DFT results

PBEsol run on Ir4In4AlB (C2/m, no. 12) finished: lowest zone-center optical phonon frequency (negative if imaginary) = 76.81 cm^-1
HSE06 run on Ag2In3 (P-3m1) finished: lowest zone-center optical phonon frequency (negative if imaginary) = 50.44 cm^-1
PBEsol run on ZnSbTe (Pmn21, no. 31) finished: lowest zone-center optical phonon frequency (negative if imaginary) = 31.73 cm^-1
PBEsol+D3(BJ)-ATM run on Al2Te2ClBr (Cm) finished: lowest zone-center optical phonon frequency (negative if imaginary) = 35.47 cm^-1
PBEsol run on dipotassium ditelluride (Pbam, no. 55), on the lattice of RbTe finished: lowest zone-center optical phonon frequency (negative if imaginary) = 17.80 cm^-1
HSE06 run on Pb3Hf2O7 (I4/mmm, no. 139), on the lattice of Ba3Hf2O7 finished: lowest zone-center optical phonon frequency (negative if imaginary) = -123.4 cm^-1
SevenNet-0 (machine-learned potential) run on RuNiCu (I4mm, no. 107) finished: lowest zone-center optical phonon frequency (negative if imaginary) = 118.4 cm^-1
PET-OMat-S (machine-learned potential) run on Ba2Sr2InGa3Al4 (I4mm, no. 107) finished: lowest zone-center optical phonon frequency (negative if imaginary) = 57.07 cm^-1
HSE06 run on RbK2ReO4 (I-4, no. 82), -1.6% biaxial strain in the (001) plane finished: lowest zone-center optical phonon frequency (negative if imaginary) = 67.14 cm^-1
PBEsol run on RbAg2H2F (I4/mmm, no. 139) finished: lowest zone-center optical phonon frequency (negative if imaginary) = -698.2 cm^-1
MACE-MPA-0 (machine-learned potential) run on TiIr (Cmmm) finished: lowest zone-center optical phonon frequency (negative if imaginary) = 81.61 cm^-1
HSE06 run on Ag5Cu (Pmmm, no. 47) finished: lowest zone-center optical phonon frequency (negative if imaginary) = 40.25 cm^-1
MACE-MPA-0 (machine-learned potential) run on MoMn2Al (Fm-3m, no. 225), -3% biaxial strain in the (001) plane finished: lowest zone-center optical phonon frequency (negative if imaginary) = 194.8 cm^-1
r2SCAN run on Cd3Zn2S4Se (R3m, no. 160) finished: lowest zone-center optical phonon frequency (negative if imaginary) = 26.60 cm^-1
HSE06 run on XA-type Fe2CoSi, -0.75% biaxial strain in the (001) plane (remark: doubtful: the cells may be in different spin or electronic states, so their differences needn't come from the stated change) finished: lowest zone-center optical phonon frequency (negative if imaginary) = 226.7 cm^-1
LDA run on inverse perovskite Sr3SnO, +1.2% biaxial strain in the (001) plane finished: lowest zone-center optical phonon frequency (negative if imaginary) = 81.50 cm^-1
PET-MAD-S 1.6 (machine-learned potential) run on Sr2MgSe3 (Immm) finished: lowest zone-center optical phonon frequency (negative if imaginary) = -102.4 cm^-1
HSE06 run on Rb4ClBr3 (Pm-3m, no. 221), -1.2% uniaxial strain along [110] finished: lowest zone-center optical phonon frequency (negative if imaginary) = 33.42 cm^-1
PET-OMat-S (machine-learned potential) run on AuBe5-type UNi5 finished: lowest zone-center optical phonon frequency (negative if imaginary) = 70.25 cm^-1
PBEsol+D3(BJ) run on gray arsenic, +2.4% biaxial strain in the (0001) plane finished: lowest zone-center optical phonon frequency (negative if imaginary) = 126.8 cm^-1
PBEsol run on BeZn4Se3Te2 (Imm2, no. 44) finished: lowest zone-center optical phonon frequency (negative if imaginary) = 44.82 cm^-1
WC run on KYS2 (R-3m, no. 166), +2% biaxial strain in the (11-20) plane finished: lowest zone-center optical phonon frequency (negative if imaginary) = 95.00 cm^-1
r2SCAN run on In2Al2PAs3 (P-4m2, no. 115), -1% biaxial strain in the (110) plane finished: lowest zone-center optical phonon frequency (negative if imaginary) = 58.70 cm^-1
r2SCAN run on Cd3In (Pm-3m, no. 221), +0.8% biaxial strain in the (001) plane finished: lowest zone-center optical phonon frequency (negative if imaginary) = 52.66 cm^-1